First-principles data

We ran r2SCAN+D3(BJ) on In2IClBr4 (space group P1, No. 1) and found that its cell volume V is 259.6 Å³ and its number of formula units Z is 1.